Q: What does r²SCAN+rVV10 give for orthorhombic Ba₅P₂OSe (No. 36)?
A: The ΔE(VB1–VB2) is 0.04 eV.

Task: estimate the r²SCAN+rVV10 result for monoclinic ordered GeSe₀.₂₅S₀.₇₅ (No. 6).
Answer: ΔE(VB1–VB2) 0.14 eV

Task: estimate the r²SCAN+rVV10 result for orthorhombic C₂H₃ClOS (No. 62).
Answer: ΔE(VB1–VB2) 0.00 eV

Task: estimate the r2SCAN result for half-Heusler ZrPdSn.
Answer: ΔE(VB1–VB2) 0.00 eV

Q: What does r²SCAN+rVV10 give for C15H15F3O (P21)?
A: The ΔE(VB1–VB2) is 0.00 eV.

Q: What does r²SCAN+rVV10 give for triclinic C₄H₈Li₂N₈O₁₀ (No. 2)?
A: The ΔE(VB1–VB2) is 0.27 eV.

Task: estimate the r2SCAN result for KTlSnF6 (P-31c).
Answer: ΔE(VB1–VB2) 0.14 eV

Q: What does r2SCAN give for hexagonal barium zinc orthosilicate (No. 173)?
A: The ΔE(VB1–VB2) is 0.00 eV.

Q: What does r2SCAN give for orthorhombic barium tellurate (No. 60)?
A: The ΔE(VB1–VB2) is 0.00 eV.

Q: What does r2SCAN give for triclinic thallous dichromate (No. 2)?
A: The ΔE(VB1–VB2) is 0.08 eV.

Task: estimate the r²SCAN+rVV10 result for monoclinic thallium calcium cerium selenide (Tl₂CaCeSe₄) (No. 10).
Answer: ΔE(VB1–VB2) 0.63 eV

Q: What does r2SCAN give for CsRb2AcF6 (C2/m)?
A: The ΔE(VB1–VB2) is 0.08 eV.

Q: What does r²SCAN+rVV10 give for monoclinic cesium sodium thallium iodide (Cs₂NaTlI₄) (No. 10)?
A: The ΔE(VB1–VB2) is 0.57 eV.

Q: What does r²SCAN+rVV10 give for C13H9NOS (P21)?
A: The ΔE(VB1–VB2) is 0.00 eV.

Task: estimate the r²SCAN+rVV10 result for trigonal HgAlTeBr (No. 156).
Answer: ΔE(VB1–VB2) 1.07 eV

Q: What does r²SCAN+rVV10 give for monoclinic C₁₃H₁₂Cl₂O₅ (No. 4)?
A: The ΔE(VB1–VB2) is 0.04 eV.

Q: What does r²SCAN+rVV10 give for monoclinic thallium neodymium dysprosium telluride (Tl₃NdDy₂Te₆) (No. 12)?
A: The ΔE(VB1–VB2) is 0.90 eV.

Task: estimate the r²SCAN+rVV10 result for monoclinic potassium silver scandium bromide (KAgSc₂Br₈) (No. 10).
Answer: ΔE(VB1–VB2) 0.40 eV

Q: What does r²SCAN+rVV10 give for monoclinic barium lanthanum bismuth selenide (BaLaBi₂Se₆) (No. 14)?
A: The ΔE(VB1–VB2) is 0.00 eV.

Task: estimate the r²SCAN+rVV10 result for cubic strontium bismuth phosphide (Sr₃BiP) (No. 221).
Answer: ΔE(VB1–VB2) 0.00 eV

Task: estimate the r²SCAN+rVV10 result for triclinic mercury gold fluoride (HgAuF₅) (No. 2).
Answer: ΔE(VB1–VB2) 0.49 eV

Task: estimate the r2SCAN result for CaPbSiO5 (C2/c).
Answer: ΔE(VB1–VB2) 0.14 eV

Q: What does r2SCAN give for monoclinic K₂TiHF₇ (No. 11)?
A: The ΔE(VB1–VB2) is 0.00 eV.

Q: What does r2SCAN give for tetragonal Li₂PbSiS₄ (No. 121)?
A: The ΔE(VB1–VB2) is 0.25 eV.